First-principles data

* NaYSnO4 (No. 62): r²SCAN+rVV10 density ρ 5.64 g cm⁻³, energy relative to competing phases 35 meV/atom, cohesive energy (E_coh) 5.57 eV/atom
* Sc3GaO (Pm-3m): r²SCAN Sc 3d PDOS per atom integrated over occupied states 1.9, Sc 3d-band center vs. EF (occupied states) -2.28 eV, Ga 4s PDOS per atom integrated over occupied states 1.2, Ga 4s-band center vs. EF (occupied states) -6.99 eV, Ga 4p PDOS per atom integrated over occupied states 2.8, Ga 4p-band center vs. EF (occupied states) -2.44 eV